First-principles data

- Pb2Zr4N3 (R-3m, no. 166): r²SCANh total spin moment 0.00 μB/formula unit
- MnFe2GaO6 (P-1, no. 2): r²SCAN+U total spin moment 0.00 μB/formula unit
- VSi2C3 (Cmc21, no. 36): HSE (remark: another spin order may be lower) total spin moment 1.00 μB/formula unit
- CsLiFe2S4 (Cm): r²SCAN total spin moment 0.00 μB/formula unit
- spherocobaltite (CoCO3): LAK (remark: in its own antiferromagnetic order) total spin moment 0.00 μB/formula unit
- CuBe4Si (F-43m, no. 216): GGA-PBEsol total spin moment 0.00 μB/formula unit
- Zn2Si2As3P (C2, no. 5): r²SCAN+D4 total spin moment 0.00 μB/formula unit
- TmCuMo2O8 (C2/c): r²SCAN (remark: 4f moments left out) total spin moment 0.00 μB/formula unit